Simulation summary

Ir5In3 (Cmmm, No. 65) by r²SCAN => states at the Fermi level 0.66 per eV per atom